DFT results

## Ba2OS [R-3m]
PET-OMat-S+D3(BJ) (machine-learned potential) results
volume of the conventional unit cell (hexagonal axes): 318.5 Å³
number of formula units Z: 3